Calculated properties

We ran r²SCAN on intermetallic NdCoAl₄ (#51) and found that its mean formation energy of a set of vacancies is 1.32 eV.
We ran r²SCAN on CsPF₆ (#166) and found that its energy separation between the two highest valence bands is 0.00 eV.
We ran HLE17 on CdMgSi₂P₄ (#82) ((001)-plane biaxial strain: -1.2%) and found that its computed VBM–CBM gap is 2.54 eV.
When intermetallic CuAgZn₄ (#123) is calculated with r²SCAN, the V/N is 14.0 Å^3/atom.